DFT results

SOGGA predicts that LiSnCl₃ [Pm] has a direction-averaged hole mass mh (harmonic mean) of 2.272 m0, a Hill-averaged shear modulus GH of 5.20 GPa, a Young's modulus E in the Hill approximation of 13.86 GPa, a ν (Hill average) of 0.332 and a longitudinal wave velocity of the polycrystalline aggregate of 2.697 km/s. r2SCAN+D3(BJ)+SOC gives Mo4Se5STe2 [P1] a direction-averaged hole mass mh (harmonic mean) of 1.026 m0. LDA (VWN) predicts that Ta₂Co₂AlSb [I4̄2d] has a direction-averaged hole mass mh (harmonic mean) of 0.567 m0. DFT (PBEsol) predicts that LaInZnTe₂Se [Pm] has a direction-averaged hole mass mh (harmonic mean) of 0.514 m0, a Hill-averaged shear modulus GH of 14.81 GPa, a Young's modulus E in the Hill approximation of 36.48 GPa, a highest zone-center phonon frequency of the computed cell of 192.9 cm^-1, a LaInZnTe₃–LaInZnSe₃ mixing energy (P21/m endmembers as reference) of 10.19 meV/atom and a ν (Hill average) of 0.231. r2SCAN meta-GGA gives Ba₂Sr₂Ti₂Se₇S [P1] (remark: doubtful) a direction-averaged hole mass mh (harmonic mean) of 1.251 m0. DFT-LDA predicts that HgZn3S2Se2 [Pm] has a direction-averaged hole mass mh (harmonic mean) of 0.225 m0, a Hill-averaged shear modulus GH of 27.29 GPa, a Young's modulus E in the Hill approximation of 72.76 GPa, a ν (Hill average) of 0.333 and a longitudinal wave velocity of the polycrystalline aggregate of 4.287 km/s. r2SCAN meta-GGA gives Co₄P₄Se₃S [R3] (in the Rh₄P₄Se₃S lattice) a direction-averaged hole mass mh (harmonic mean) of 0.466 m0. r2SCAN+D3(BJ) predicts that C₂₂H₁₂O₂ [P1] has a direction-averaged hole mass mh (harmonic mean) of 3.620 m0. DFT (PBEsol) gives SnBi₄S₇ [Cm] ([100] axis strained uniaxially by -1.5%) (remark: doubtful: the gap is so narrow that the bands may be inverted) a direction-averaged hole mass mh (harmonic mean) of 0.285 m0. r2SCAN meta-GGA gives YTaO4 [I41md] a direction-averaged hole mass mh (harmonic mean) of 2.083 m0. r2SCAN meta-GGA gives CsK₂I₃ [P3̄m1] a direction-averaged hole mass mh (harmonic mean) of 1.350 m0. rSCAN predicts that KHg2PSe4 [I222] has a direction-averaged hole mass mh (harmonic mean) of 0.340 m0. r2SCAN meta-GGA predicts that AgAlSiO₄ [I4̄] (remark: doubtful) has a direction-averaged hole mass mh (harmonic mean) of 2.914 m0. DFT (PBEsol) gives Pb₃Cd₂S₅ [I4/mmm] ((100) biaxial strain, ε = -0.75%) a direction-averaged hole mass mh (harmonic mean) of 0.215 m0, an energy difference ΔE with respect to the unstrained lattice of 0.967 meV/atom and an average in-plane stress (tensile positive) of -0.887 GPa. r2SCAN meta-GGA gives KAgC2N2 [R-3m] a direction-averaged hole mass mh (harmonic mean) of 2.714 m0. r2SCAN meta-GGA predicts that Ca₂LaNaSe₄ [Cmmm] has a direction-averaged hole mass mh (harmonic mean) of 0.604 m0. AM05 gives CdB₂GeO₆ [R3̄] (remark: doubtful) a direction-averaged hole mass mh (harmonic mean) of 1.651 m0. r2SCAN+SOC gives HfTeH₂ [R3m] a direction-averaged hole mass mh (harmonic mean) of 0.248 m0. DFT (PBEsol) gives Li₂BaCrO₄ [I4̄2m] a direction-averaged hole mass mh (harmonic mean) of 2.740 m0, a Hill-averaged shear modulus GH of 29.93 GPa, a Young's modulus E in the Hill approximation of 80.20 GPa, a C11 of 134.8 GPa, a C12 of 65.38 GPa and a C13 of 58.62 GPa. r2SCAN meta-GGA predicts that CsTlIn₂I₄ [P2/m] (remark: doubtful) has a direction-averaged hole mass mh (harmonic mean) of 1.202 m0. r2SCAN meta-GGA gives Ca₄Sn₃O₁₀ [I4/mmm] a direction-averaged hole mass mh (harmonic mean) of 1.199 m0. r2SCAN meta-GGA gives NaSnF2Br [P21/m] (on the lattice of NaSnF2Cl) a direction-averaged hole mass mh (harmonic mean) of 1.191 m0. DFT (PBEsol) predicts that ScSiGeTaO₈ [I4̄m2] ((001) biaxial strain, ε = +1.6%) has a direction-averaged hole mass mh (harmonic mean) of 2.520 m0, an energy difference ΔE with respect to the unstrained lattice of 5.875 meV/atom and an average in-plane stress (tensile positive) of 5.607 GPa. DFT (PBEsol) gives PbAgAsS₄ [I4̄] a direction-averaged hole mass mh (harmonic mean) of 0.896 m0. r2SCAN meta-GGA gives ScAgZrSe₄ [Imma] a direction-averaged hole mass mh (harmonic mean) of 0.311 m0. mBJ predicts that AgBi₂PO₆ [P2/m] has a direction-averaged hole mass mh (harmonic mean) of 1.871 m0. HISS gives C8H16N2O8S2 [P-1] (remark: doubtful) a direction-averaged hole mass mh (harmonic mean) of 7.944 m0. DFT-LDA predicts that Ga2TeS4 [C2/m] has a direction-averaged hole mass mh (harmonic mean) of 0.480 m0. rev-vdW-DF2 predicts that CS2 [P42/mnm] (at 1.5 GPa) (remark: doubtful) has a direction-averaged hole mass mh (harmonic mean) of 0.783 m0. SOGGA11 predicts that In₄Al₃N₇ [R3m] has a direction-averaged hole mass mh (harmonic mean) of 0.447 m0. r2SCAN meta-GGA predicts that Tl₃SeO₄F [I4/mcm] ([001] axis strained uniaxially by +2.4%) has a direction-averaged hole mass mh (harmonic mean) of 0.862 m0, an energy difference ΔE with respect to the unstrained lattice of 0.820 meV/atom and a σ (uniaxial, tension positive) of 0.684 GPa. rVV10 gives W₃MoS₄O₄ [Pm] a direction-averaged hole mass mh (harmonic mean) of 0.526 m0, a Hill-averaged shear modulus GH of 44.29 GPa, a Young's modulus E in the Hill approximation of 111.6 GPa, a highest zone-center phonon frequency of the computed cell of 601.1 cm^-1, a W₃MoS₈–W₃MoO₈ mixing energy (Pmm2 endmembers as reference) of 34.93 meV/atom and a ν (Hill average) of 0.260.